{"compound": "hexagonal Co₂PdNi", "space_group": "P6̄m2", "system": "(112̄0) face, film 3.8 angstroms in thickness", "method": "vdW-DF2", "remark": "doubtful: it includes the strain energy of another functional's geometry", "surface formation energy [J m⁻²]": 1.49}
{"compound": "La4YSe5", "space_group": "I4/mmm", "system": "(110) surface, 6.0 Å film", "method": "r2SCAN+rVV10", "surface formation energy [J m⁻²]": 0.64}
{"compound": "cubic CoFe", "space_group": "Pm3̄m", "system": "(110) face, film 7.9 angstroms in thickness", "method": "SevenNet-0 (machine-learned potential)", "surface formation energy [J m⁻²]": 1.96}
{"compound": "cubic Gd₃SnO", "space_group": "Pm3̄m", "system": "(111) face", "method": "r2SCAN+rVV10", "surface formation energy [J m⁻²]": 1.06}
{"compound": "hexagonal YPt₂B", "space_group": "P6₂22", "system": "(112̄1) face", "method": "DFT (r2SCAN)", "surface formation energy [J m⁻²]": 1.75}
{"compound": "Nd2Rh3Al9", "space_group": "Cmcm", "system": "(110) surface", "method": "DFT-PBEsol", "surface formation energy [J m⁻²]": 1.73}
{"compound": "monoclinic Zr₅TiC₆", "space_group": "C2/m", "system": "(100) face, film 20.8 angstroms in thickness", "method": "DFT-PBEsol", "surface formation energy [J m⁻²]": 1.74}
{"compound": "orthorhombic Cs₂Zn₃S₄", "space_group": "Ibam", "system": "(123) face", "method": "DFT (r2SCAN)", "surface formation energy [J m⁻²]": 0.32}
{"compound": "orthorhombic Sr₂Si₅N₈", "space_group": "Pmn2₁", "system": "(010) face, Si termination above 2 N", "method": "DFT (r2SCAN)", "surface formation energy [J m⁻²]": 2.31}
{"compound": "monoclinic BaC₂O₂N₄·3H₂O", "space_group": "P2₁/c", "system": "(001) face", "method": "r2SCAN+rVV10", "surface formation energy [J m⁻²]": 0.39}
{"compound": "monoclinic Au₄Ag₃Sn₂", "space_group": "C2/m", "system": "(100) face, film 8.7 angstroms in thickness", "method": "hybrid DFT (HSE06)", "remark": "doubtful: it includes the strain energy of another functional's geometry", "surface formation energy [J m⁻²]": 0.67}
{"compound": "rhombohedral TlInSe₂ (thallium indium selenide)", "space_group": "R3̄m", "system": "(101̄1) face", "method": "r2SCAN+rVV10", "surface formation energy [J m⁻²]": 0.45}